AlGa4P3As2 in R3m, rhombohedral | GFN1-xTB (tight binding) | unit cell volume (hexagonal axes) 680.0 Å³ | number of atoms in the cell 30
1T-Gd2CBr2 | r2SCAN+rVV10 | unit cell volume (5 atoms) 122.0 Å³
CoIr2Zn intermetallic in P-6m2, hexagonal | GGA-PBEsol | unit cell volume 104.6 Å³ | number of formula units Z 2
CoPt3Ni4 intermetallic in C2/m, monoclinic | EAM (force field) | unit cell volume (16 atoms) 194.6 Å³ | volume per atom 12.16 Å³
NbW4Mo intermetallic in C2/m, monoclinic | HSE06 hybrid DFT | unit cell volume 192.2 Å³ | number of formula units Z 2
LaY5Sb6 in C2/m | r2SCAN meta-GGA | unit cell volume 739.9 Å³ | number of formula units Z 2 | volume per atom 30.83 Å³
CsSrI3 in Cmcm | GGA-PBE | unit cell volume 1004 Å³ | number of formula units Z 4 | volume per atom 50.18 Å³
zinc-blende InN | SevenNet-0 (machine-learned potential) | unit cell volume 129.5 Å³ | number of formula units Z 4
Mo2MnSnN (molybdenum manganese tin nitride) in P4/mmm, tetragonal | r2SCAN meta-GGA | unit cell volume (5 atoms) 70.15 Å³
Te2P2S in R-3m | PET-OMat-S+D3(BJ) (machine-learned potential) | unit cell volume (hexagonal axes, Z = 3) 331.5 Å³
ZrTaN2 (zirconium tantalum nitride) in P-6m2, hexagonal | PET-OMat-S (machine-learned potential) | unit cell volume 45.30 Å³ | number of atoms in the cell 4
ThAu2Al2 intermetallic in P4/nmm, tetragonal | r2SCAN meta-GGA | unit cell volume 201.2 Å³ | number of atoms in the cell 10
SbTe4 in P4/mcc | SCAN | unit cell volume 318.9 Å³ | number of formula units Z 2
AlVO4 (aluminum vanadium oxide) in Cmcm, orthorhombic | GGA-PBEsol | unit cell volume (Z = 4) 259.2 Å³
Co3Ni intermetallic in P-6m2, hexagonal | GGA-PBEsol | unit cell volume (Z = 1) 41.41 Å³
CoPd intermetallic in P3m1, trigonal | MEAM (force field) | unit cell volume (Z = 3) 78.47 Å³